Simulation summary

| Crystal | Space group | Functional | Result |
|---|---|---|---|
| NaDyPb2 | Fm-3m | r2SCAN | unit cell volume 445.0 Å³; number of formula units Z 4; volume per atom 27.81 Å³ |
| LaPd | I4$_{1}$/amd, No. 141 | PBE | unit cell volume 416.3 Å³; number of formula units Z 8 |
| H$_{2}$Sr$_{2}$Te | I4/mmm, No. 139 | PET-OMAD-S+D3(BJ) (machine-learned potential) | unit cell volume 205.0 Å³; number of formula units Z 2 |
| O$_{2}$Sn | P6$_{3}$22, No. 182 | PBEsol | unit cell volume 287.7 Å³; number of formula units Z 4 |